Compound  Space group  Method  Remark  Result
MgPt₂Ni  No. 65  mBEEF  -  total spin moment 1.12 μB per formula unit
Ce3Sn  Pm-3m  PBE  -  total spin moment per formula unit 2.87 μB
NiTeO₄  No. 14  r2SCAN  -  total spin moment per formula unit 0.00 μB
CaPbO2  C2/c  r2SCAN  -  net moment per formula unit 0.00 μB
Sr₂GeSe₄  No. 11  r²SCAN+rVV10  -  total spin moment 0.00 μB/formula unit
Hf₄Ru₃Co  No. 47  LDA  -  net magnetic moment 0.00 μB per formula unit
Cu₂Ga₄Te₇  No. 5  r2SCAN  -  magnetic moment 0.00 μB/formula unit
PbCr₂O₅  No. 11  rMS-RPBEl  not the ground state  M_tot per f.u. 0.00 μB
Ba3MgGa2  P21/c  r2SCAN  -  magnetic moment per formula unit 0.1 μB
HfVBr6  P-31m  revTPSS  -  magnetic moment 0.00 μB/formula unit
CaTiO₂  No. 187  r²SCAN+U  -  M_tot per f.u. 0.00 μB
MnAgIn₂Se₃S  No. 8  HSE06  another spin order may be lower  magnetic moment 4.53 μB/formula unit
lithium orthotitanate  No. 42  r²SCANh  -  total spin moment 0.00 μB per formula unit
La₅Rh₃  No. 62  r2SCAN  -  magnetic moment 0.00 μB per formula unit
YMnIn  P-62m  r2SCAN  -  magnetic moment 1.58 μB/formula unit
Ba₃ZnO₄  No. 123  r2SCAN  -  net magnetic moment 0.00 μB per formula unit